Task: estimate the r²SCAN+U+rVV10 result for MgMo3F20 (P-3).
Answer: theoretical density 3.74 g/cm3 and decomposition energy (negative if stable) 46 meV atom⁻¹

Q: What does DFT (r2SCAN) give for the Sc-Ti-Co compound ScTi$_{2}$Co$_{3}$ (P4/mmm) (spin-unpolarized)?
A: The theoretical density is 6.45 g/cm3, the E$_{coh}$ is 4.86 eV per atom and the DOS at E$_{F}$ is 1.003 per eV per atom.

Task: estimate the r²SCAN+rVV10 result for Mo$_{7}$MnCa$_{2}$Sr$_{5}$NaO$_{32}$ (P2).
Answer: theoretical density 4.47 g/cm3, decomposition energy (negative if stable) 22 meV atom⁻¹ and E$_{coh}$ 5.80 eV per atom

Q: What does DFT (r2SCAN) give for UO2F2 (R-3m)?
A: The theoretical density is 6.15 g/cm3, the decomposition energy (negative if stable) is -101 meV atom⁻¹ and the E$_{coh}$ is 6.05 eV per atom.
Experiment gives it a density of 6.37 g/cm³.

Task: estimate the DFT-PBEsol result for Ge2Nb9S6 (P-62m).
Answer: theoretical density 6.34 g/cm3, decomposition energy (negative if stable) 55 meV atom⁻¹ and DOS at E$_{F}$ 0.57 per eV per atom

Q: What does DFT (r2SCAN) give for ScBi (Pm-3m)?
A: The theoretical density is 8.220 g/cm3, the average nearest-neighbor distance ⟨d$_{NN}$⟩ is 3.218 Å, the cell length a is 3.716 Å and the mean bond length between the Bi site and its 8 nearest neighbours is 3.218 Å.

Q: What does r²SCAN+rVV10 give for Mg$_{2}$(CH$_{2}$O$_{2}$N)(BO$_{3}$) (Ama2)?
A: The theoretical density is 1.77 g/cm3, the decomposition energy (negative if stable) is 78 meV atom⁻¹ and the E$_{coh}$ is 5.37 eV per atom.

Q: What does DFT-PBEsol give for pyrochlore Y2Ge2O7 (Fd-3m)?
A: The theoretical density is 5.94 g/cm3 and the decomposition energy (negative if stable) is -58 meV atom⁻¹.

Q: What does r²SCAN+D4 give for cubic GeTe (Fm-3m)?
A: The theoretical density is 6.34 g/cm3.
As measured, GeTe (Fm-3m) has a density of 5.97 g/cm³ (NaCl type, solid at the melting point).

Task: estimate the DFT (r2SCAN) result for copper cadmium gallium sulfide (CuCd$_{2}$GaS$_{4}$) (Cm).
Answer: theoretical density 4.62 g/cm3, decomposition energy (negative if stable) 74 meV atom⁻¹ and E$_{coh}$ 3.27 eV per atom

Task: estimate the DFT (r2SCAN) result for half-Heusler HfPtGe (F-43m).
Answer: theoretical density 12.87 g/cm3, decomposition energy (negative if stable) -245 meV atom⁻¹ and E$_{coh}$ 6.41 eV per atom

Q: What does r²SCAN+rVV10 give for amorphous HfO$_{2}$–Al$_{2}$O$_{3}$–SiO$_{2}$ (81.8 mol% HfO$_{2}$, 10.5 mol% Al$_{2}$O$_{3}$, 7.7 mol% SiO$_{2}$) (remark: a learned potential made the glass)?
A: The mass per unit volume is 8.18 g/cm3.

Task: estimate the DFT (r2SCAN) result for the Ta-Ru-Be compound TaRuBe$_{4}$ (F$\bar{4}$3m).
Answer: theoretical density 8.59 g/cm3, decomposition energy (negative if stable) -59 meV atom⁻¹, E$_{coh}$ 5.36 eV per atom and DOS at E$_{F}$ 0.27 per eV per atom

Q: What does r²SCAN+rVV10 give for tin sulfide (Sn$_{3}$S$_{4}$) (C2/m)?
A: The theoretical density is 4.75 g/cm3, the decomposition energy (negative if stable) is 90 meV atom⁻¹ and the E$_{coh}$ is 3.68 eV per atom.

Task: estimate the r²SCAN+rVV10 result for amorphous GeO$_{2}$-TiO$_{2}$ (molar ratio 55:45) (remark: a learned potential made the glass).
Answer: density (d) 3.830 g/cm3, elastic modulus (E) 69.395 GPa, mean coordination of the cations 4.650, bond length averaged over all bonds 1.832 Å and formation energy -2.401 eV per atom

Q: What does DFT (r2SCAN) give for In3Ga11 (Immm)?
A: The theoretical density is 6.55 g/cm3.

Q: What does r²SCAN+rVV10 give for the Cd-Sn-Bi compound CdSnBi$_{2}$ (Fm$\bar{3}$m) (remark: elastically unstable)?
A: The theoretical density is 9.64 g/cm3.

Task: estimate the DFT (r2SCAN) result for CaPd3O4 (Pm-3n).
Answer: theoretical density 7.35 g/cm3, decomposition energy (negative if stable) -104 meV atom⁻¹, E$_{coh}$ 4.57 eV per atom and DOS at E$_{F}$ 0.13 per eV per atom

Task: estimate the r²SCAN+rVV10 result for cesium carbide (Cs$_{2}$C$_{9}$) (P6/mmm).
Answer: theoretical density 4.33 g/cm3, decomposition energy (negative if stable) 64 meV atom⁻¹, E$_{coh}$ 6.47 eV per atom and DOS at E$_{F}$ 0.30 per eV per atom

Q: What does r²SCAN+rVV10 give for amorphous Si82Zr18 oxide (remark: a learned potential made the glass)?
A: The density (d) is 2.695 g/cm3, the elastic modulus (E) is 64.974 GPa, the mean coordination of the cations is 4.186, the bond length averaged over all bonds is 1.705 Å and the formation energy is -3.061 eV per atom.

Task: estimate the DFT (r2SCAN) result for the Pd-Pt-Co-Al compound Pd$_{3}$Pt$_{3}$CoAl$_{2}$ (Cm).
Answer: theoretical density 13.11 g/cm3, average nearest-neighbor distance ⟨d$_{NN}$⟩ 2.564 Å, average distance d$_{avg}$ from Pd to the 12 nearest atoms 2.769 Å and average distance d$_{avg}$ from Pt to the 12 nearest atoms 2.769 Å

Task: estimate the r²SCAN+rVV10 result for magnesium zinc selenide (Mg$_{3}$ZnSe$_{4}$) (Pmn2$_{1}$).
Answer: theoretical density 3.75 g/cm3, decomposition energy (negative if stable) 25 meV atom⁻¹ and E$_{coh}$ 3.53 eV per atom

Q: What does DFT (r2SCAN) give for LaAgSe (Pnma)?
A: The theoretical density is 6.69 g/cm3, the decomposition energy (negative if stable) is 254 meV atom⁻¹, the E$_{coh}$ is 4.36 eV per atom and the DOS at E$_{F}$ is 0.03 per eV per atom.

Task: estimate the DFT (r2SCAN) result for Yb2MgMnCo4Ni (Imma).
Answer: theoretical density 8.90 g/cm3, decomposition energy (negative if stable) 63 meV atom⁻¹, E$_{coh}$ 3.70 eV per atom and DOS at E$_{F}$ 1.12 per eV per atom

Task: estimate the DFT (r2SCAN) result for ruthenium silicide (RuSi$_{3}$) (P1).
Answer: theoretical density 4.95 g/cm3, decomposition energy (negative if stable) 90 meV atom⁻¹ and E$_{coh}$ 5.41 eV per atom

Task: estimate the DFT (r2SCAN) result for Mg$_{2}$LiAtO$_{6}$ (R3).
Answer: theoretical density 5.30 g/cm3 and SOC-corrected formation energy -1.546 eV per atom

Q: What does DFT (r2SCAN) give for ilmenite AgSbO$_{3}$ (R$\bar{3}$)?
A: The theoretical density is 6.66 g/cm3, the decomposition energy (negative if stable) is 16 meV atom⁻¹ and the E$_{coh}$ is 3.89 eV per atom.

Task: estimate the r²SCAN+rVV10 result for amorphous ZnO–Al$_{2}$O$_{3}$ (79.5 mol% ZnO, 20.5 mol% Al$_{2}$O$_{3}$) (remark: a learned potential made the glass).
Answer: mass per unit volume 4.53 g/cm3

Task: estimate the DFT (r2SCAN) result for CaO$_{6}$Br$_{2}$ (C2/c).
Answer: theoretical density 3.610 g/cm3, average nearest-neighbor distance ⟨d$_{NN}$⟩ 1.756 Å, cell length a 11.57 Å, unit-cell parameter b 7.729 Å, cell parameter along the c axis 7.735 Å and angle between the a and c axes of the conventional cell 128.1 deg

Q: What does r²SCAN+rVV10 give for amorphous PbO–GeO$_{2}$–Bi$_{2}$O$_{3}$–Nb$_{2}$O$_{5}$ (50.3 mol% PbO, 29.9 mol% GeO$_{2}$, 12.6 mol% Bi$_{2}$O$_{3}$, 7.2 mol% Nb$_{2}$O$_{5}$) (remark: a learned potential made the glass)?
A: The density (d) is 7.080 g/cm3, the elastic modulus (E) is 39.031 GPa, the mean coordination of the cations is 4.842, the bond length averaged over all bonds is 2.205 Å and the formation energy is -1.707 eV per atom.

Task: estimate the DFT (r2SCAN) result for scandium hafnium nitride (Sc$_{5}$HfN$_{5}$) (C2/m).
Answer: theoretical density 5.71 g/cm3, decomposition energy (negative if stable) 28 meV atom⁻¹, E$_{coh}$ 6.56 eV per atom and DOS at E$_{F}$ 0.28 per eV per atom

Task: estimate the DFT (r2SCAN) result for vanadium molybdenum nitride (VMoN$_{2}$) (P6$_{3}$/mmc) (spin-unpolarized).
Answer: theoretical density 7.88 g/cm3, E$_{coh}$ 5.90 eV per atom and DOS at E$_{F}$ 0.27 per eV per atom